DFT results

At the rev-vdW-DF2 level, Tb2SI2 [R-3m] (remark: 4f levels left out) shows an isolated-layer ionization energy IE (work function if metallic) of 3.84 eV, a theoretical band gap increase from bulk to freestanding monolayer of 0.00 eV and a vacuum level offset ΔE_vac between the two sides of an isolated layer of 0.00 eV.